First-principles data

## ZnTiHf (space group I4mm)
derived from r2SCAN and from Eliashberg theory (on PBEsol's linear response) results
μ₀H_c(0 K): 29 mT

## TcMoW₂ (space group Fm3̄m)
derived from r2SCAN and from Eliashberg theory (on PBEsol's linear response) results
μ₀H_c(0 K): 136 mT

## Pt₂ThB₂C (space group I4/mmm)
derived from r2SCAN and from Eliashberg theory (on PBEsol's linear response) results
μ₀H_c(0 K): 107 mT

## ReTcZn (space group P-3m1)
derived from r2SCAN and from Eliashberg theory (on PBEsol's linear response) results
μ₀H_c(0 K): 23 mT